r²SCAN+rVV10 with HSE06 band edges run on P63/mmc LiO(11-20) on F-43m TiPtSn(110) finished: valence band step from TiPtSn to LiO = -2.21 eV, conduction band step from TiPtSn to LiO = 0.95 eV
r²SCAN+U run on monoclinic GaCrF₄ (C2/c) finished: shear modulus = 28.2 GPa, E = 68.3 GPa, Poisson's ratio σ = 0.21, volumetric mass density = 4.08 g/cm^3, bulk modulus (K) = 39.2 GPa, A^U = 1.2
r²SCAN run on pseudobrookite Sc₂TiO₅, T = 600 K finished: lattice thermal conductivity along the a axis within a single 100 nm grain = 4.0 W/(m·K), b-axis lattice thermal conductivity of a single 100 nm grain = 3.4 W/(m·K), lattice thermal conductivity along the c axis within a single 100 nm grain = 3.8 W/(m·K)
r²SCAN run on theta-CuAl2 (I4/mcm), at 600 K (remark: metallic, and in good metals electrons carry most of the heat; by r2SCAN, their part is 130 W/(m K) at 300 K; the lattice part leaves out scattering by electrons, so may be too high) finished: lattice contribution to the thermal conductivity parallel to a = 2.6 W/(m·K), lattice thermal conductivity κ_l in the b direction = 2.6 W/(m·K), phonon thermal conductivity parallel to c = 3.1 W/(m·K)
r²SCAN run on monoclinic Hf₂VS₄ (C2/m) finished: shear modulus = 57.0 GPa, E = 140 GPa, Poisson's ratio σ = 0.23, volumetric mass density = 6.82 g/cm^3, bulk modulus (K) = 86.7 GPa, A^U = 0.40
optB88-vdW run on monoclinic C₂CuN₂Se₂ (C2/m), under an applied pressure of 0.5 GPa finished: total magnetic moment per atom = 0.00 μB per atom
r²SCAN run on tetragonal Zr₅Zn₄ (I4/mmm) finished: volumetric mass density = 6.95 g/cm^3, formation energy ΔE_cp relative to the most competing phases = 6 meV/atom, cohesion energy = 4.10 eV per atom, electronic DOS g(E_F) = 0.40 per eV per atom
r²SCAN+rVV10 run on MoSi₂(110) with a Bi(0001) overlayer finished: work of separation = 1.08 J m-2, adhesion work (no more than twice the surface energy of the metal) = 0.62 J m-2, equilibrium contact angle = 0 deg, equilibrium interfacial distance d_0 = 2.59 Å
r²SCAN run on Ca₃In₂Si₃O₁₂ garnet finished: total (electronic + ionic) dielectric constant = 9.6
r²SCAN+U run on BaNi4O8 (R-3m) finished: total magnetic moment per atom = 0.00 μB per atom
r²SCAN run on InGaZnO₄, diffusion of interstitial B, ordered crystalline, charge state +3 (remark: this method missed its lab check) finished: migration barrier along [0 1 0] = 1.33 eV
r²SCAN+D3(BJ) run on Nb2Sn3Te10 (C2/m) finished: ΔE_f = -0.26 eV per atom
TASK run on monoclinic BeP₂ (P2₁/c) finished: calculated energy band gap = 1.44 eV
PBEsol run on orthorhombic La₂Pd₃AuAs₄ (C222) finished: DOS within ~0.4 eV of E_F = 0.367 states/eV per atom
r²SCAN+U run on monoclinic CsK₂CrF₆ (P2₁/c) finished: convex hull distance ΔE_hull = 48 meV/atom, volumetric mass density = 3.45 g/cm^3
r²SCAN with hybrid band edges run on a-Ba₀.₅Si₀.₅O₁.₂₉N₀.₁₄/GaN interface (remark: a learned potential made the glass; this method failed a lab check: barrier for electrons) finished: conduction band step from GaN to Ba₀.₅Si₀.₅O₁.₂₉N₀.₁₄ = 2.433 eV